compound  space group  theory  result
orthorhombic Hf-Zr-Ti-Ag compound Hf₃Zr₂TiAg₆  Cmm2  PET-OMat-S (machine-learned potential)  cell volume V (24 atoms) 467.3 Å³; volume per atom 19.47 Å³
monoclinic TaSi₄GeC₄  Cm  PET-OMat-S (machine-learned potential)  cell volume V 256.7 Å³; number of atoms in the cell 20; volume per atom 12.83 Å³
monoclinic AlBO₃  C2/c  r²SCAN  volume of the unit cell 299.2 Å³; number of atoms in the cell 40
orthorhombic Ba-Sr-Rh-Au compound Ba₃SrRhAu  Pmm2  PBEsol  cell volume 216.0 Å³; number of formula units Z 1; volume per atom 35.99 Å³
hexagonal Hf-Zr compound HfZr₂  P6/mmm  r²SCAN  unit cell volume 67.80 Å³; number of atoms in the cell 3; volume per atom 22.60 Å³
Ag3Sb  Pmmn  MACE-MPA-0 (machine-learned potential)  unit cell volume 160.6 Å³; number of atoms in the cell 8
orthorhombic Nb-Au compound NbAu  Cmme  MACE-MPA-0 (machine-learned potential)  unit cell volume (8 atoms) 143.7 Å³; volume per atom 17.96 Å³
orthorhombic Zn₂OSe  Pna2₁  r2SCAN+rVV10  volume of the conventional unit cell (Z = 4) 259.8 Å³